First-principles data

GaTaHf3Si in C2 by r2SCAN meta-GGA -> net magnetic moment μ 0.00 μB per atom